{"compound": "half-Heusler ThPtSn", "system": "temperature: 300, mass of: Pt, mass: 58.7", "method": "Boltzmann equation in r²SCAN, with Pt's mass set to 58.7", "coherence fraction κ_C/(κ_P + κ_C) at 300 K from r2SCAN BTE calculations with one element's mass modified [%]": 1.13, "four-phonon contribution to the total scattering rate of heat-carrying phonons at 300 K with one element's mass modified (BTE, r2SCAN) [%]": 7.0, "mean free path above which phonons carry half of the heat at 300 K (Boltzmann transport equation, r²SCAN, altered mass for one element) [nm]": 50.0, "r2SCAN phonon thermal conductivity in the a direction at 300 K from Boltzmann transport theory with one element's mass artificially altered [W/(m·K)]": 5.47, "κ_l,b (300 K, BTE, r2SCAN, mass substitution on one element) [W/(m·K)]": 5.47, "c-axis lattice thermal conductivity at 300 K from the Boltzmann transport equation in r2SCAN with the atomic mass of one element altered [W/(m·K)]": 5.47}
{"compound": "Sr₃Ge₂P₄", "space_group": "P2₁/c, monoclinic", "system": "temperature: 300, mass of: Ge, mass: 31.0", "method": "Boltzmann equation in r²SCAN+rVV10, with Ge's mass set to 31", "coherence fraction κ_C/(κ_P + κ_C) at 300 K from r2SCAN BTE calculations with one element's mass modified [%]": 4.92, "four-phonon contribution to the total scattering rate of heat-carrying phonons at 300 K with one element's mass modified (BTE, r2SCAN) [%]": 4.1, "mean free path above which phonons carry half of the heat at 300 K (Boltzmann transport equation, r²SCAN, altered mass for one element) [nm]": 70.6, "r2SCAN phonon thermal conductivity in the a direction at 300 K from Boltzmann transport theory with one element's mass artificially altered [W/(m·K)]": 4.49, "κ_l,b (300 K, BTE, r2SCAN, mass substitution on one element) [W/(m·K)]": 3.97, "c-axis lattice thermal conductivity at 300 K from the Boltzmann transport equation in r2SCAN with the atomic mass of one element altered [W/(m·K)]": 4.93}
{"compound": "Hg2SnSiP4", "space_group": "I-4", "system": "temperature: 300, mass of: Hg, mass: 24.3", "method": "Boltzmann equation in r²SCAN, with Hg's mass set to 24.3", "coherence fraction κ_C/(κ_P + κ_C) at 300 K from r2SCAN BTE calculations with one element's mass modified [%]": 2.34, "four-phonon contribution to the total scattering rate of heat-carrying phonons at 300 K with one element's mass modified (BTE, r2SCAN) [%]": 13.5, "mean free path above which phonons carry half of the heat at 300 K (Boltzmann transport equation, r²SCAN, altered mass for one element) [nm]": 139.6, "r2SCAN phonon thermal conductivity in the a direction at 300 K from Boltzmann transport theory with one element's mass artificially altered [W/(m·K)]": 7.32, "κ_l,b (300 K, BTE, r2SCAN, mass substitution on one element) [W/(m·K)]": 7.32, "c-axis lattice thermal conductivity at 300 K from the Boltzmann transport equation in r2SCAN with the atomic mass of one element altered [W/(m·K)]": 6.90}
{"compound": "Al₂BiP", "space_group": "I4̄2d, tetragonal", "system": "temperature: 300, mass of: Bi, mass: 121.8", "method": "Boltzmann equation in r²SCAN+rVV10, with Bi's mass set to 121.8", "coherence fraction κ_C/(κ_P + κ_C) at 300 K from r2SCAN BTE calculations with one element's mass modified [%]": 0.56, "four-phonon contribution to the total scattering rate of heat-carrying phonons at 300 K with one element's mass modified (BTE, r2SCAN) [%]": 8.0, "mean free path above which phonons carry half of the heat at 300 K (Boltzmann transport equation, r²SCAN, altered mass for one element) [nm]": 506.4, "r2SCAN phonon thermal conductivity in the a direction at 300 K from Boltzmann transport theory with one element's mass artificially altered [W/(m·K)]": 25.50, "κ_l,b (300 K, BTE, r2SCAN, mass substitution on one element) [W/(m·K)]": 25.50, "c-axis lattice thermal conductivity at 300 K from the Boltzmann transport equation in r2SCAN with the atomic mass of one element altered [W/(m·K)]": 22.20}
{"compound": "Sb₂Te₂S", "space_group": "R3̄m, rhombohedral", "system": "temperature: 300, mass of: S, mass: 79.0", "method": "Boltzmann equation in r²SCAN+rVV10, with S's mass set to 79", "coherence fraction κ_C/(κ_P + κ_C) at 300 K from r2SCAN BTE calculations with one element's mass modified [%]": 15.00, "four-phonon contribution to the total scattering rate of heat-carrying phonons at 300 K with one element's mass modified (BTE, r2SCAN) [%]": 12.0, "mean free path above which phonons carry half of the heat at 300 K (Boltzmann transport equation, r²SCAN, altered mass for one element) [nm]": 23.5, "r2SCAN phonon thermal conductivity in the a direction at 300 K from Boltzmann transport theory with one element's mass artificially altered [W/(m·K)]": 1.85, "κ_l,b (300 K, BTE, r2SCAN, mass substitution on one element) [W/(m·K)]": 1.85, "c-axis lattice thermal conductivity at 300 K from the Boltzmann transport equation in r2SCAN with the atomic mass of one element altered [W/(m·K)]": 0.47}
{"compound": "Ga2SiO5", "space_group": "P-1", "system": "temperature: 300, grain: 20, mass of: Ga, mass: 27.0", "method": "Boltzmann equation in r²SCAN, with Ga's mass set to 27", "coherence fraction κ_C/(κ_P + κ_C) at 300 K from r2SCAN BTE calculations with one element's mass modified [%]": 8.46, "four-phonon contribution to the total scattering rate of heat-carrying phonons at 300 K with one element's mass modified (BTE, r2SCAN) [%]": 4.0, "mean free path above which phonons carry half of the heat at 300 K (Boltzmann transport equation, r²SCAN, altered mass for one element) [nm]": 56.1, "r2SCAN phonon thermal conductivity in the a direction at 300 K from Boltzmann transport theory with one element's mass artificially altered [W/(m·K)]": 11.60, "κ_l,b (300 K, BTE, r2SCAN, mass substitution on one element) [W/(m·K)]": 10.64, "c-axis lattice thermal conductivity at 300 K from the Boltzmann transport equation in r2SCAN with the atomic mass of one element altered [W/(m·K)]": 11.72}